Simulation summary

KInSb (P-3m1, No. 164) | r²SCAN+rVV10 | density: 4.24 g/cm^3 | E_coh per atom: 2.45 eV per atom | density of states at the Fermi energy: 0.018 per eV per atom
La3InO6 (Cmc21, No. 36), N-on-O substitution, site 4a at 0 0.47 0.73, in the growth that favours it most | r²SCAN with HSE06 band edges (remark: further charges may be stable) | formation energy at the VBM for charge state +3: -1.77 eV | formation energy at the VBM for charge state +2: -0.65 eV | formation energy at the VBM for charge state +1: 0.90 eV | formation energy at the VBM for charge state 0: 2.68 eV | formation energy at the VBM for charge state -1: 4.79 eV
AgMn3O8 (C2/m) | r²SCAN+U | density of states at the Fermi energy: 0.16 per eV per atom
GeSi15 (Amm2, No. 38), neutral He interstitial, 32-atom cell | PBE0@PBE | computed largest spacing between adjacent energy levels near the Fermi level: 1.731 eV | computed gap between the highest occupied and lowest unoccupied levels: 1.731 eV
AgCu (P63/mmc, No. 194) | LDA | lowest zone-center optical phonon frequency (negative if imaginary): 96.82 1/cm
YZr3Al8 (R3m, No. 160) | optB88-vdW | DOS near EF (about ±0.4 eV): 0.419 states/eV per atom
CsMgSbBr6 (P312) | PET-OMat-S (machine-learned potential) | volume per atom: 41.2 Å3/atom
Ti2TaGe6 (C222, No. 21) | r2SCAN | B0: 139 GPa